Calculated properties

At the r²SCAN level, Ta3Ba2CsO10 (P4/mmm) shows a unit cell volume of 249.8 Å³ and a number of atoms in the cell of 16.

According to r²SCAN, In2Ir3NiCo (P1) has a unit cell volume of 1033 Å³ and a number of formula units Z of 9.

According to GGA-PBEsol, Li4OS (P-43m) has a unit cell volume of 101.8 Å³, a number of atoms in the cell of 6 and a volume per atom of 16.97 Å³.

At the rev-vdW-DF2 level, YRbS2 (P6_3/mmc) shows a unit cell volume (Z = 2) of 214.9 Å³.

At the r²SCAN level, Al2ReMoLi2 (P4/nmm) shows a unit cell volume (Z = 2) of 196.0 Å³.

At the BLYP level, RbKNaSb (P63mc) shows a unit cell volume (8 atoms) of 342.2 Å³.

According to r²SCAN, Ga5AuCa2 (Cmcm) has a unit cell volume (Z = 4) of 649.9 Å³ and a volume per atom of 20.31 Å³.

At the r²SCANh level, Ta7ThNiLa7O32 (P1) shows a unit cell volume of 639.4 Å³, a number of atoms in the cell of 48 and a volume per atom of 13.32 Å³.

At the r²SCAN level, TiMo3WC5 (Amm2) shows a unit cell volume (20 atoms) of 209.6 Å³.

According to DFT-LDA, AgO (P4_2/mmc) has a unit cell volume (4 atoms) of 55.04 Å³ and a volume per atom of 13.76 Å³.

At the RPBE level, rock salt GeC (Fm-3m) shows a unit cell volume (8 atoms) of 85.18 Å³ and a volume per atom of 10.65 Å³.

According to SevenNet-l3i5 (machine-learned potential), CdHg2Zn2Se5 (R3m) has a unit cell volume (hexagonal axes) of 1663 Å³, a number of formula units Z of 6 and a volume per atom of 27.72 Å³.

At the r²SCAN level, V4Mn2Fe3 (P-3m1) shows a unit cell volume of 115.9 Å³ and a number of formula units Z of 1.

At the BLYP level, GaAlTl2Se4 (I-42m) shows a unit cell volume of 488.3 Å³ and a number of formula units Z of 2.

According to PET-OMAD-S (machine-learned potential), TiMoSeS (P3m1) has a unit cell volume (4 atoms) of 60.00 Å³.

According to rev-vdW-DF2, PtNbSe3Te (Cm) has a unit cell volume (Z = 2) of 278.7 Å³.